Simulation summary

| formula | symmetry | functional | result |
|---|---|---|---|
| Hg$_{3}$Cd$_{5}$S$_{7}$Te | No. 8 | PBEsol | volume of the unit cell (32 atoms) 835.5 Å³ |
| FeB-type YPt | Pnma | PET-MAD-S 1.6 (machine-learned potential) | volume of the unit cell (8 atoms) 176.3 Å³; volume per atom 22.04 Å³ |
| Ir$_{2}$Ru$_{4}$Pt$_{3}$Cu$_{3}$O$_{24}$ | No. 3 | r²SCAN | volume of the unit cell (Z = 1) 373.7 Å³; volume per atom 10.38 Å³ |
| MgCaSr$_{2}$Cl$_{8}$ | No. 71 | PBEsol | volume of the unit cell 682.9 Å³; number of atoms in the cell 24 |
| Sr2Eu2P2O | I4/mmm | r2SCAN+rVV10 | volume of the unit cell (Z = 2) 350.0 Å³ |
| ilmenite cadmium metastannate | No. 148 | PBEsol | volume of the unit cell (hexagonal axes, Z = 6) 389.3 Å³ |
| IrOsCo | No. 156 | PBEsol | volume of the unit cell 233.3 Å³; number of atoms in the cell 18; volume per atom 12.96 Å³ |
| AuPt$_{7}$Cu$_{6}$Ca$_{2}$O$_{24}$ | No. 2 | HSE06 | volume of the unit cell 420.0 Å³; number of atoms in the cell 40; volume per atom 10.50 Å³ |
| L11 PtPd | R-3m | EAM (force field) | volume of the unit cell (hexagonal axes) 88.36 Å³; number of formula units Z 3 |
| Mg$_{4}$Te$_{3}$Se | No. 221 | PBEsol | volume of the unit cell 195.8 Å³; number of atoms in the cell 8; volume per atom 24.47 Å³ |
| FeSb3O6 | Cmc21 | r2SCAN+U | volume of the unit cell (40 atoms) 650.4 Å³ |
| NiCoV$_{2}$ | No. 123 | r²SCAN | volume of the unit cell (4 atoms) 46.52 Å³ |